[G₀W₀@r2SCAN] Li5Te4F [I-4], start: r²SCAN: inelastic lifetime τ of 2 eV holes in the G0W0 approximation = 1.6 fs, hot-hole inelastic mean free path λh at 2 eV from one-shot GW = 0.8 nm, single-shot GW inelastic MFP of excited electrons at 5 eV = 2.2 nm